r2SCAN predicts that Na3LiPb2O6 (space group C2/m) has a nearest-neighbour Pb–O distance of 2.20 Å, a nearest-neighbour Li–O distance of 2.28 Å and a nearest-neighbour Na–O distance of 2.37 Å.
r²SCAN+U gives BaNiTeO6 (space group P312) a nearest-neighbour Ni–O distance of 1.88 Å, a nearest-neighbour Te–O distance of 1.93 Å and a nearest-neighbour Ba–O distance of 2.67 Å.
r2SCAN gives ScNi$_{6}$Cu$_{6}$ (space group Immm, #71) a smallest nickel–nickel separation d$_{min}$ of 2.32 Å, a nearest-neighbour Ni–Cu distance of 2.37 Å, a smallest copper–copper separation d$_{min}$ of 2.40 Å and a nearest-neighbour Sc–Cu distance of 2.85 Å.
r²SCAN+rVV10 predicts that ordered BaSe$_{0.5}$S$_{0.5}$ (space group I4$_{1}$/amd, #141) has a nearest-neighbour Ba–S distance of 3.18 Å and a nearest-neighbour Ba–Se distance of 3.25 Å.
r2SCAN predicts that Mn$_{3}$As$_{2}$ (space group Cmc2$_{1}$, #36) has a nearest-neighbour Mn–As distance of 2.44 Å.
r2SCAN predicts that MnCoAs6 (space group C2/m) has a nearest-neighbour Co–As distance of 2.34 Å and a nearest-neighbour Mn–As distance of 2.43 Å.
r2SCAN gives La$_{4}$PdAg (space group P4/mcc, #124) a nearest-neighbour La–Pd distance of 3.15 Å and a smallest silver–silver separation d$_{min}$ of 3.28 Å.
r2SCAN gives Sc$_{2}$NbNi$_{9}$ (space group P4/mmm, #123) a nearest-neighbour Nb–Ni distance of 2.54 Å, a smallest nickel–nickel separation d$_{min}$ of 2.54 Å and a nearest-neighbour Sc–Ni distance of 2.57 Å.
r²SCAN+rVV10 gives Ba$_{3}$ScAs$_{3}$ (space group P2$_{1}$/c, #14) a nearest-neighbour Sc–As distance of 2.61 Å and a nearest-neighbour Ba–As distance of 3.16 Å.
r2SCAN predicts that NaGaSiO$_{4}$ (space group P6$_{3}$, #173) has a nearest-neighbour Si–O distance of 1.63 Å, a nearest-neighbour Ga–O distance of 1.83 Å and a nearest-neighbour Na–O distance of 2.30 Å.
r2SCAN predicts that Sr$_{2}$Ge$_{3}$ (space group Cmcm, #63) has a smallest germanium–germanium separation d$_{min}$ of 2.52 Å and a nearest-neighbour Sr–Ge distance of 3.21 Å.
r2SCAN gives BiInTaO$_{6}$ (space group P4$_{2}$nm, #102) a nearest-neighbour Ta–O distance of 1.94 Å, a nearest-neighbour In–O distance of 2.13 Å and a nearest-neighbour Bi–O distance of 2.20 Å.
r2SCAN gives KGdO2 (space group P63/mmc) a nearest-neighbour Gd–O distance of 2.34 Å and a nearest-neighbour K–O distance of 2.81 Å.
r2SCAN gives Sr$_{2}$PdH$_{6}$ (space group I4/mmm, #139) a nearest-neighbour Pd–H distance of 1.67 Å and a nearest-neighbour Sr–H distance of 2.41 Å.
r2SCAN predicts that La8Ru3Ir (space group Cm) has a nearest-neighbour La–Ru distance of 2.47 Å and a nearest-neighbour La–Ir distance of 2.78 Å.
r²SCAN+U+rVV10 gives C14H28CoNa2O20 (space group P-1) a nearest-neighbour H–O distance of 0.98 Å, a nearest-neighbour H–C distance of 1.08 Å, a nearest-neighbour C–O distance of 1.25 Å, a smallest carbon–carbon separation d$_{min}$ of 1.38 Å, a nearest-neighbour Co–O distance of 2.05 Å and a nearest-neighbour Na–O distance of 2.31 Å.
r2SCAN gives InHfS$_{2}$ (space group R-3m, #166) a nearest-neighbour Hf–S distance of 2.54 Å and a nearest-neighbour In–S distance of 2.99 Å.
r2SCAN gives LaMg$_{2}$In$_{2}$ (space group P4/nmm, #129) a nearest-neighbour Mg–In distance of 2.70 Å and a nearest-neighbour La–Mg distance of 3.54 Å.
r2SCAN predicts that Y$_{6}$AgAl (space group I4/mmm, #139) has a nearest-neighbour Y–Ag distance of 3.17 Å, a nearest-neighbour Y–Al distance of 3.17 Å and a smallest yttrium–yttrium separation d$_{min}$ of 3.51 Å.
r²SCAN+rVV10 gives Cs$_{3}$Tb$_{2}$Br$_{9}$ (space group R-3c, #167) a nearest-neighbour Tb–Br distance of 2.71 Å and a nearest-neighbour Cs–Br distance of 3.81 Å.
r²SCAN+U predicts that Sr$_{4}$CoSbO$_{8}$ (space group Cmmm, #65) has a nearest-neighbour Co–O distance of 1.94 Å, a nearest-neighbour Sb–O distance of 1.96 Å and a nearest-neighbour Sr–O distance of 2.43 Å.
r²SCAN+U predicts that BeCr2PaO6 (space group P1) has a nearest-neighbour Be–O distance of 1.60 Å, a nearest-neighbour Cr–O distance of 1.90 Å and a nearest-neighbour Pa–O distance of 2.03 Å.
r2SCAN gives Cs4AgCa3F12 (space group Im-3m) a nearest-neighbour Ag–F distance of 2.24 Å, a nearest-neighbour Ca–F distance of 2.25 Å and a nearest-neighbour Cs–F distance of 3.18 Å.
r²SCAN+rVV10 predicts that C8H8N2Br2 (space group C2/m) has a nearest-neighbour C–H distance of 1.09 Å, a nearest-neighbour C–N distance of 1.16 Å, a smallest carbon–carbon separation d$_{min}$ of 1.46 Å and a nearest-neighbour C–Br distance of 1.99 Å.